First-principles data

When F_Te in Zn3TeS2 (Cc, #9) (in the growth that favours it most) is calculated with r2SCAN with HSE06 band edges, the E_f(q = +1, EF = E_VBM) is -0.22 eV, the E_f(q = 0, EF = E_VBM) is 2.18 eV and the E_f(q = -1, EF = E_VBM) is 3.47 eV.
We ran r2SCAN with HSE06 band edges on V_Ga in InGaO3 (R-3, #148) (in the growth that favours it most) and found that its E_f(q = +2, EF = E_VBM) is 3.25 eV, its E_f(q = +1, EF = E_VBM) is 4.69 eV, its E_f(q = -2, EF = E_VBM) is 9.85 eV and its E_f(q = -3, EF = E_VBM) is 12.25 eV.
When As_Te in BiSiTe3 (R-3, #148) (in the growth that favours it most) is calculated with r2SCAN+rVV10 with HSE06 band edges, the E_f(q = 0, EF = E_VBM) is 0.87 eV and the E_f(q = -1, EF = E_VBM) is 0.89 eV.
We ran r2SCAN+rVV10 with HSE06 band edges on Zn_In in Zn3In2Se6 (R3, #146) (site 3a at 0 0 0.5, in the growth that favours it most) and found that its E_f(q = 0, EF = E_VBM) is 1.16 eV and its E_f(q = -1, EF = E_VBM) is 1.22 eV.
When V_Se in BiInSe3 (Cmc2_1, #36) (site 4a at 0 0.08 0.34, in the growth that favours it most) is calculated with r2SCAN+rVV10 with HSE06 band edges (remark: further charges may be stable), the E_f(q = +2, EF = E_VBM) is -0.46 eV and the E_f(q = 0, EF = E_VBM) is 1.47 eV.
We ran r2SCAN with HSE06 band edges on Ta_i in NaTa3O8 (Ibam, #72) (in the growth that favours it most) (remark: further charges may be stable) and found that its E_f(q = +4, EF = E_VBM) is -9.80 eV, its E_f(q = +3, EF = E_VBM) is -6.17 eV and its E_f(q = +2, EF = E_VBM) is -2.35 eV.
When Li_Be in SrBe2N2 (I4/mcm, #140) (in the growth that favours it most) is calculated with r2SCAN with HSE06 band edges (remark: further charges may be stable), the E_f(q = 0, EF = E_VBM) is 1.85 eV and the E_f(q = -1, EF = E_VBM) is 2.86 eV.
We ran r2SCAN with HSE06 band edges on Ga_Si in Ga2Si2O7 (P2_1/c, #14) (in the growth that favours it most) (remark: further charges may be stable) and found that its E_f(q = +2, EF = E_VBM) is 1.92 eV, its E_f(q = +1, EF = E_VBM) is 2.33 eV, its E_f(q = 0, EF = E_VBM) is 2.62 eV and its E_f(q = -1, EF = E_VBM) is 4.24 eV.
We ran r2SCAN+rVV10 with HSE06 band edges on Mg on Na's site in Na2AuSb (Cmcm) (in the growth that favours it most) (remark: further charges may be stable) and found that its E_f(q = +1, EF = E_VBM) is 0.17 eV and its E_f(q = 0, EF = E_VBM) is 0.83 eV.
When Al_Zn in tetragonal Sr2ZnMoO6 (in the growth that favours it most) is calculated with r2SCAN with HSE06 band edges (remark: further charges may be stable), the E_f(q = +1, EF = E_VBM) is -3.15 eV.
When Mg on Zn's site in rutile ZnF2 (P42/mnm) (in the growth that favours it most) is calculated with r2SCAN with HSE06 band edges (remark: Its formation energy is below zero at every Fermi level, so either the crystal takes up this defect in bulk, or a competing phase that would limit it isn't listed), the E_f(q = 0, EF = E_VBM) is -0.11 eV.
When Lu on Na's site in Na2LuMoO4(PO4) (Ibca) (in the growth that favours it most) is calculated with r2SCAN with HSE06 band edges (remark: further charges may be stable), the E_f(q = +2, EF = E_VBM) is -6.74 eV, the E_f(q = +1, EF = E_VBM) is -2.46 eV and the E_f(q = 0, EF = E_VBM) is 2.38 eV.
When As vacancy in Zn2Sn2AsP3 (C2) (in the growth that favours it most) is calculated with r2SCAN with HSE06 band edges, the E_f(q = +1, EF = E_VBM) is 0.68 eV, the E_f(q = 0, EF = E_VBM) is 1.27 eV and the E_f(q = -1, EF = E_VBM) is 2.16 eV.
When V_Cd in CdGa4As4S (R3m, #160) (in the growth that favours it most) is calculated with r2SCAN with HSE06 band edges (remark: further charges may be stable), the E_f(q = -1, EF = E_VBM) is 1.82 eV and the E_f(q = -2, EF = E_VBM) is 2.31 eV.
We ran r2SCAN with HSE06 band edges on Zr_i in m-zirconium oxide (in the growth that favours it most) (remark: further charges may be stable) and found that its E_f(q = +4, EF = E_VBM) is -10.30 eV, its E_f(q = +3, EF = E_VBM) is -7.44 eV, its E_f(q = +2, EF = E_VBM) is -3.90 eV, its E_f(q = +1, EF = E_VBM) is 0.02 eV and its E_f(q = 0, EF = E_VBM) is 4.33 eV.
When Ge_i in Ag2GeS3 (Cmc2_1, #36) (in the growth that favours it most) is calculated with r2SCAN with HSE06 band edges (remark: further charges may be stable), the E_f(q = +2, EF = E_VBM) is 0.21 eV, the E_f(q = +1, EF = E_VBM) is 1.21 eV and the E_f(q = 0, EF = E_VBM) is 2.16 eV.
When H_i in Bi3In5S12 (C2/m, #12) (in the growth that favours it most) is calculated with r2SCAN with HSE06 band edges (remark: further charges may be stable), the E_f(q = +1, EF = E_VBM) is -0.72 eV and the E_f(q = -1, EF = E_VBM) is 3.45 eV.
When Al on Ti's site in Pb3ZrTi2O9 (Pmm2) (in the growth that favours it most) is calculated with r2SCAN with HSE06 band edges (remark: further charges may be stable), the E_f(q = +1, EF = E_VBM) is 1.62 eV, the E_f(q = 0, EF = E_VBM) is 1.56 eV and the E_f(q = -1, EF = E_VBM) is 1.71 eV.
When S_i in I-copper tungsten sulfide (in the growth that favours it most) is calculated with r2SCAN+rVV10 with HSE06 band edges, the E_f(q = +2, EF = E_VBM) is 1.45 eV, the E_f(q = +1, EF = E_VBM) is 1.04 eV, the E_f(q = 0, EF = E_VBM) is 1.51 eV, the E_f(q = -1, EF = E_VBM) is 3.84 eV and the E_f(q = -2, EF = E_VBM) is 7.07 eV.
When C_N in Mg3BiN (Pm-3m, #221) (in the growth that favours it most) is calculated with r2SCAN with HSE06 band edges, the E_f(q = 0, EF = E_VBM) is 1.35 eV and the E_f(q = -1, EF = E_VBM) is 1.41 eV.
When F vacancy in CaAlSiO4F (C2/c) (in the growth that favours it most) is calculated with r2SCAN with HSE06 band edges, the E_f(q = +1, EF = E_VBM) is -2.34 eV, the E_f(q = 0, EF = E_VBM) is 2.03 eV and the E_f(q = -1, EF = E_VBM) is 7.21 eV.
When O_S in Se2S (C2, #5) (in the growth that favours it most) is calculated with r2SCAN+rVV10 with HSE06 band edges, the E_f(q = +2, EF = E_VBM) is 1.82 eV, the E_f(q = +1, EF = E_VBM) is 1.77 eV, the E_f(q = 0, EF = E_VBM) is 1.23 eV, the E_f(q = -1, EF = E_VBM) is 2.81 eV and the E_f(q = -2, EF = E_VBM) is 4.54 eV.
We ran r2SCAN with HSE06 band edges on O vacancy in orthorhombic Ag2SO4 (Fddd) (in the growth that favours it most) (remark: further charges may be stable) and found that its E_f(q = 0, EF = E_VBM) is 1.25 eV.
We ran r2SCAN+rVV10 with HSE06 band edges on Er on Ag's site in AgInSeS (Cc) (in the growth that favours it most) (remark: further charges may be stable) and found that its E_f(q = +2, EF = E_VBM) is 0.55 eV, its E_f(q = +1, EF = E_VBM) is 1.71 eV and its E_f(q = 0, EF = E_VBM) is 2.92 eV.
When La_Sr in Sr3AlAs3 (Cmce, #64) (site 16g at 0.18 0.19 0.87, in the growth that favours it most) is calculated with r2SCAN+rVV10 with HSE06 band edges (remark: further charges may be stable), the E_f(q = +1, EF = E_VBM) is -0.55 eV and the E_f(q = -1, EF = E_VBM) is 2.85 eV.
When Cu_Zn in hexagonal zinc telluride (P6_3mc, #186) (in the growth that favours it most) is calculated with r2SCAN+rVV10 with HSE06 band edges, the E_f(q = 0, EF = E_VBM) is 0.72 eV and the E_f(q = -1, EF = E_VBM) is 0.88 eV.
When As_S in anorpiment (diarsenic trisulfide) (site 2i at 0.5 0.12 0.76, in the growth that favours it most) is calculated with r2SCAN+rVV10 with HSE06 band edges, the E_f(q = +1, EF = E_VBM) is 0.38 eV, the E_f(q = 0, EF = E_VBM) is 1.14 eV and the E_f(q = -1, EF = E_VBM) is 2.57 eV.
When In on Ta's site in Ba2InTaO6 (Fm-3m) (in the growth that favours it most) is calculated with r2SCAN with HSE06 band edges (remark: further charges may be stable), the E_f(q = +1, EF = E_VBM) is 2.99 eV, the E_f(q = 0, EF = E_VBM) is 2.99 eV, the E_f(q = -1, EF = E_VBM) is 4.06 eV and the E_f(q = -2, EF = E_VBM) is 4.43 eV.
We ran r2SCAN+rVV10 with HSE06 band edges on Tb on In's site in InGaS3 (Cmc21) (in the growth that favours it most) and found that its E_f(q = +2, EF = E_VBM) is 0.37 eV, its E_f(q = +1, EF = E_VBM) is 0.32 eV, its E_f(q = 0, EF = E_VBM) is 0.47 eV and its E_f(q = -1, EF = E_VBM) is 3.67 eV.